First-principles data

DFT (r2SCAN) run on rhombohedral TlInSeS [R3m] finished: magnetic moment per formula unit = 0.00 μB
DFT (r2SCAN) run on monoclinic Eu₂SiS₄ (europium thiosilicate) [P2₁] finished: total magnetic moment = 14.0 μB per formula unit
r2SCAN+rVV10 run on TlInSe2 [R3m] finished: magnetic moment = 0.00 μB per formula unit
DFT (r2SCAN) run on hexagonal MoNi₂P₃ [P6̄m2] finished: net magnetic moment = 0.00 μB per formula unit
r2SCAN+rVV10 run on trigonal Rb₂HfF₆ (rubidium hexafluorohafnate) [P3̄m1] finished: total spin moment = 0.00 μB per formula unit
DFT (r2SCAN) run on tetragonal Y₃ScMg₄ [P4/mmm] finished: total spin moment = 0.12 μB/formula unit
r2SCAN+rVV10 run on monoclinic TaNb₃Se₈ [Pm] finished: total magnetic moment = 0.00 μB per formula unit
r2SCAN+rVV10 run on triclinic BiFeInTe₄ [P1̄] finished: total magnetic moment = 0.00 μB/formula unit
r2SCAN+U run on KMnPO4 [P-1] finished: total spin moment per formula unit = 0.00 μB
DFT (r2SCAN) run on cubic CsKUBr₆ [F4̄3m] (remark: another spin order may be lower) finished: net magnetisation = 2.00 μB per formula unit
DFT (PBE) run on monoclinic PbSn₂IF₅ [Cm] finished: net moment = 0.00 μB/formula unit
DFT (r2SCAN) run on tetragonal CuGa₂O₄ (copper(II) gallate) [I4₁/amd] finished: net moment = 0.00 μB/formula unit
DFT (PBEsol) run on tetragonal Rb₂MnGeS₄ [I4̄2m] finished: magnetic moment per formula unit = 0.00 μB
DFT (PBEsol) run on hexagonal ScTaCo₄Ga₂ [P6̄m2] (remark: another spin order may be lower) finished: magnetic moment = 0.65 μB per formula unit
DFT (r2SCAN) run on ZnO [Pa-3] finished: net moment per formula unit = 0.00 μB
r2SCAN+rVV10 run on monoclinic Rb₃LiCu₂Cl₈ [C2/m] finished: total magnetic moment per formula unit = 0.00 μB
SCAN run on tetragonal Co₃Ni₃Sb₂ [P4mm] (remark: another spin order may be lower) finished: total spin moment = 4.35 μB per formula unit
DFT (PBEsol) run on tetragonal FePt₃ [I4/mmm] finished: magnetic moment = 3.77 μB/formula unit
PW91 run on monoclinic NiMnV₂O₇ [C2] (remark: other calculations of this phase find no net moment) finished: net moment = 6.95 μB/formula unit
r2SCAN+U run on orthorhombic TlMnZrF₇ [Cmcm] finished: magnetic moment per formula unit = 0.00 μB
DFT (PBE) run on Mn2Co21B6 [Fm-3m] finished: magnetic moment per formula unit = 27.43 μB
DFT (r2SCAN) run on tetragonal Mn₃RuRh₁₂ [P4/mmm] finished: magnetic moment per formula unit = 0.00 μB
optB88-vdW run on SrAgCrTe3 [P21/m] (remark: other calculations of this phase find no net moment) finished: magnetic moment = 3.0 μB/formula unit
rVV10 run on Heusler Mn₂VGa finished: total magnetic moment = 2.0 μB per formula unit